Simulation summary

Q: What does r2SCAN give for CuSn₂As₃ [Cc, No. 9] (+4.5% shear strain between [100] and [010])?
A: The mean nearest-neighbor separation is 2.458 Å, the minimum distance from As to its nearest neighbors is 2.362 Å and the longest As bond length in the first coordination shell is 2.682 Å.